1. ScAu5 in P4/mmm: PET-OMAD-S (machine-learned potential) lowest zone-centre optic mode frequency (negative when imaginary) 56.27 1/cm
2. MnV3Sb2(PO4)6 in P1: r2SCAN+U net magnetization 0.28 μB per atom
3. Na2AlInH8 in Amm2: r2SCAN meta-GGA E_form -0.11 eV atom⁻¹
4. PbO2 in Pnma: r2SCAN + SOC (remark: The undoped crystal's own electrons and holes change the coefficient by 10 μV/K or more up to 10²¹ per cm³ at 300 K, up to 10²¹ at 600 K and up to 10²¹ at 900 K, and the second set's often at heavier doping and lower temperature too. Those values, of which some even have their sign reversed, hang on the overlap, and on giving electrons and holes the same relaxation time. r2SCAN can close a real gap) intrinsic σ/τ along the a axis at 300 K 3.6 ×10¹⁸ per Ω m s, intrinsic σ/τ along the a axis at 600 K 6.6 ×10¹⁸ per Ω m s, intrinsic σ/τ along the a axis at 900 K 10 ×10¹⁸ per Ω m s, conductivity-to-relaxation-time ratio (undoped, b direction, 300 K) 2.7 ×10¹⁸ per Ω m s, conductivity-to-relaxation-time ratio (undoped, b direction, 600 K) 5.9 ×10¹⁸ per Ω m s, conductivity-to-relaxation-time ratio (undoped, b direction, 900 K) 10 ×10¹⁸ per Ω m s